DFT results

| compound | space group | case | theory | result | measured |
|---|---|---|---|---|---|
| LuCuTe2 | P21/m, monoclinic | - | r²SCAN | crystal density 7.55 g/cm3; energy above the lowest-energy combination of other phases 46 meV per atom; cohesive energy (E_coh) 4.15 eV atom⁻¹ | - |
| MgCd2Se3 | P3m1, trigonal | - | GGA-PBEsol | crystal density 4.886 g/cm3; average nearest-neighbor distance 2.603 Å; length of lattice vector a 4.276 Å; cell parameter along the c axis 10.43 Å; ⟨d⟩ from the Se site to its 4 NNs 2.616 Å | - |
| HfZrBe2B2 | Pmmm, orthorhombic | - | r²SCAN | crystal density 7.43 g/cm3; cohesive energy (E_coh) 5.95 eV atom⁻¹; N(E_F) 0.45 per eV per atom | - |
| Mn2TiRuO6 | R3, rhombohedral | - | r2SCAN+U | crystal density 5.40 g/cm3 | - |
| NiTaTe5 | Cmcm | - | r2SCAN+rVV10 | crystal density 7.80 g/cm3; energy above the lowest-energy combination of other phases -21 meV per atom; cohesive energy (E_coh) 4.01 eV atom⁻¹; N(E_F) 0.27 per eV per atom | - |
| BiWO3 | Pm-3m, cubic | - | GGA-PBEsol | crystal density 11.51 g/cm3; N(E_F) 0.60 per eV per atom | - |
| Mn3O5 | P-1, triclinic | - | r2SCAN+U | crystal density 4.91 g/cm3; energy above the lowest-energy combination of other phases 38 meV per atom; N(E_F) 0.24 per eV per atom | - |
| Mg2AuIn2 | I4/mmm | - | GGA-PBE | crystal density 7.05 g/cm3; energy above the lowest-energy combination of other phases 33 meV per atom; cohesive energy (E_coh) 2.41 eV atom⁻¹; N(E_F) 0.42 per eV per atom | - |
| MgCu | Pm-3m, cubic | ISPIN = 1 | r²SCAN | crystal density 4.81 g/cm3; cohesive energy (E_coh) 2.86 eV atom⁻¹; N(E_F) 0.28 per eV per atom | - |
| gamma-CuBr | F-43m | - | r²SCAN | crystal density 5.27 g/cm3; cohesive energy (E_coh) 2.94 eV atom⁻¹ | density 5.137 g/cm³ (γ, 289 K, pycnometry), cohesive energy 2.9 eV per atom |
| Mn6FeOsIr2 | I41md, tetragonal | - | r²SCAN | crystal density 11.83 g/cm3; energy above the lowest-energy combination of other phases 49 meV per atom; cohesive energy (E_coh) 4.88 eV atom⁻¹; N(E_F) 0.52 per eV per atom | - |
| orthorhombic CaCl2 | Pnnm, orthorhombic | - | r2SCAN+rVV10 | crystal density 2.25 g/cm3; energy above the lowest-energy combination of other phases 10 meV per atom; cohesive energy (E_coh) 4.41 eV atom⁻¹ | density 2.15 g/cm³ (given as specific gravity), cohesive energy 291.5 kcal/mol |